DFT results

formula & space group & system & functional & remark & result & lab value \\
\hline
S$_3$Y$_2$ & C2/c & - & r²SCAN & - & minimum optical phonon frequency ω$_{min}$ at the Γ point (imaginary modes negative) 93.90 cm^-1; κ$_l$,avg (300 K) 4.299 W/(m K); direction-averaged lattice contribution to the thermal conductivity at room temperature with every element isotopically pure 4.313 W/(m K) & - \\
CoGeSi & F$\bar{4}$3m & - & MACE-MPA-0 (machine-learned potential) & - & B$_0$ 158 GPa & - \\
FeMgO$_{14}$P$_4$V & P1 & - & HSE06 & - & largest unsigned sphere-projected magnetic moment among iron sites 4.08 μ_B; largest unsigned sphere-projected magnetic moment among vanadium sites 1.52 μ_B & - \\
keatite (SiO2) & P43212 & -4.5% uniaxial strain along [110] & GGA-PBEsol & - & lattice constant a 7.409 Å; cell parameter along the c axis 9.442 Å; mass per unit volume 2.314 g/cc; mean nearest-neighbour (NN) spacing 1.614 Å; smallest first-neighbour distance of oxygen 1.606 Å; maximum distance from O to its first-shell neighbors 1.628 Å & unstrained SiO2 (hexagonal quartz-like): density = 2.65 g/cm³; unstrained SiO2 (keatite, P41212): a = 7.46, c = 8.61 Å \\
Cmce LaOS(201) on F-43m GaSb(110) & - & - & r2SCAN+rVV10 & - & work of separation W$_{sep}$ 0.70 J/m²; minimum distance across the interface d$_{min}$ 1.88 Å; interfacial dipole energy -1.23 eV & - \\
Ge$_{0.07}$Si$_{0.1}$Se$_{0.83}$ glass & - & - & r2SCAN+rVV10 & a learned potential made the glass & mass density ρ$_m$ 3.967 g/cc; Young's modulus 12.022 GPa; average CN 2.343; bond length (mean) 2.342 Å; energy of formation from the elements -0.125 eV atom⁻¹ & - \\
Cs$_3$Cu$_8$Se$_6$ & C2/m & - & r²SCAN & - & 3d-projected local density of states at the Fermi level per eV per copper atom 0.30; 4p-projected local density of states at the Fermi level per eV per selenium atom 0.48 & - \\
La4CoBi & C2/c & - & r²SCAN & - & atomic volume 32 Å³ per atom & - \\
Cu$_4$MgPd & F$\bar{4}$3m & - & r²SCAN & - & reflectance (λ = 450 nm) 62 %; reflectance (λ = 550 nm) 66 %; reflectance (λ = 633 nm) 64 %; reflectance (λ = 650 nm) 64 % & - \\
InRu2O6 & P-3m1 & - & r²SCAN & - & 5s-projected local density of states at the Fermi level per eV per indium atom 0.007; 5p-projected local density of states at the Fermi level per eV per indium atom 0.019; 4d-projected local density of states at the Fermi level per eV per ruthenium atom 0.87; 2p-projected local density of states at the Fermi level per eV per oxygen atom 0.16 & - \\
K$_2$O$_7$Zn$_6$ & P4$_2$/mnm & - & HSE06 & - & calculated bandgap 2.6 eV & - \\
Li$_7$O$_6$Ta & R3 & - & r²SCAN & - & d$_{NN}$(Li–O) 1.86 Å; d$_{NN}$(Ta–O) 1.98 Å & - \\
BPSi$_2$ & I$\bar{4}$2d & - & WC & - & calculated bandgap 0.3 eV & - \\
ordered NiSb$_{0.5}$As$_{0.5}$ & Pbcm & - & r²SCAN & - & magnitude of the As quadrupole coupling constant 26.9 MHz; highest ν$_{NQR}$(As) 13.5 MHz & - \\
Al$_2$C$_2$Ca & P$\bar{3}$m1 & - & HSE06 & - & calculated minimum vertical gap between the valence and conduction bands 2.77 eV; calculated band-gap energy (incl. SOC) 1.59 eV & - \\
Hg3ZrSe2Cl6 & P21/c & - & r2SCAN+rVV10 & - & mean onsite force constant of the mercury atoms 107 N/m; mean onsite force constant of the zirconium atoms 216 N/m; mean onsite force constant of the selenium atoms 153 N/m; mean onsite force constant of the chlorine atoms 65 N/m & - \\
Bi$_2$Se$_6$Sn$_3$ & R$\bar{3}$m & electron carriers & r2SCAN + spin-orbit coupling & The undoped crystal's own electrons and holes change the coefficient by 10 μV/K or more up to 10²⁰ per cm³ at 300 K, up to 10²⁰ at 600 K and up to 10²⁰ at 900 K, and the second set's often at heavier doping and lower temperature too. Those values, of which some even have their sign reversed, hang on the overlap, and on giving electrons and holes the same relaxation time. r2SCAN can close a real gap. HSE06 gives these bands a gap of 0.06 eV & Seebeck coefficient α for a doping density of 1e+18/cm³ at 900 K 84 μV/K; Seebeck coefficient α for a doping density of 1e+19/cm³ at 900 K 79 μV/K; Seebeck coefficient α for a doping density of 1e+21/cm³ at 900 K -89 μV/K & - \\
Au2In2Sb & P-3m1 & +2% biaxial strain in the (0001) plane, other dimensions held & vdW-DF3-opt1 & doubtful & near-Fermi-level density of states (DOS, window half-width ≈ 0.2 eV) 0.415 states/eV per atom & - \\
Sn2TaNbO7 & Cm & +3% uniaxial strain along [001] & r²SCAN & - & calculated minimum direct energy gap 2.175 eV & - \\
Nb7Co6 & R-3m & (0001) surface, ending in Nb over Nb and Nb and, on the other side, ending in 3 Co over Nb & r²SCAN & - & mean specific surface energy 2.50 J/m²; azimuthally averaged mean surface stress (tensile > 0) 1.7 N/m & - \\
HfS$_6$SnU & P$\bar{3}$1c & - & r2SCAN+rVV10 & - & formation energy from the elements -1.2 eV atom⁻¹ & - \\
PdTaF6 & C2/m & sheet, 2 layers & r2SCAN+D3(BJ) & - & cleaving energy 0.3 J/m² & - \\
Al$_2$BaMgZn$_2$ & P$\bar{3}$m1 & neutral Al vacancy, 24-atom supercell, elemental reference states & r²SCAN & doubtful & ΔE$_f$ 0.7 eV & - \\
Cu5ZnO8 & F-43m & - & r²SCAN & - & lattice constant a 8.244 Å & - \\
B$_2$CaO$_6$Y & R$\bar{3}$ & at the lattice parameters of BaYB$_2$O$_6$ & GGA-PBEsol & - & minimum optical phonon frequency ω$_{min}$ at the Γ point (imaginary modes negative) 91.71 cm^-1 & - \\
K3Sr2NpS6 & C2/m & - & r2SCAN+rVV10 & - & atomic volume 28 Å³ per atom & - \\
(110)-oriented C$_3$Th$_2$ surface & I$\bar{4}$3d & - & r²SCAN & - & work function φ 3.1 eV & - \\
AlNb2C2 & Immm & - & HSEsol+SOC & - & near-Fermi-level density of states (DOS, window half-width ≈ 0.2 eV) 0.339 states/eV per atom & - \\
CuFe$_2$Pd$_6$ & Fmmm & - & r2SCAN + spin-orbit coupling & - & magnetocrystalline anisotropy constant 0.050 MJ/m³; spin magnetization 0.80 T & - \\
tetragonal AgTe$_2$Tm & - & electron carriers & r2SCAN + spin-orbit coupling & The undoped crystal's own electrons and holes change the coefficient by 10 μV/K or more up to 10¹⁸ per cm³ at 900 K, and the second set's often at heavier doping and lower temperature too. Those values hang on the gap, and on giving electrons and holes the same relaxation time. r2SCAN usually makes a gap too narrow. In the DFT code and without spin-orbit coupling, HSE06 gives these bands a gap of 1.40 eV & Seebeck coefficient α for a doping density of 1e+18/cm³ at 900 K -623 μV/K; Seebeck coefficient α for a doping density of 1e+19/cm³ at 900 K -475 μV/K; Seebeck coefficient α for a doping density of 1e+20/cm³ at 900 K -284 μV/K; Seebeck coefficient α for a doping density of 1e+21/cm³ at 900 K -128 μV/K & - \\
AlNSc$_2$ & P6$_3$/mmc & - & LDA & - & near-Fermi-level density of states (DOS, window half-width ≈ 0.4 eV) 0.594 states/eV per atom & - \\
CuNiO$_7$P$_2$ & C2 & - & r2SCAN+U and HSE06 & - & maximum polar-mode LO frequency ω$_{LO}$ 1259 cm^-1 & - \\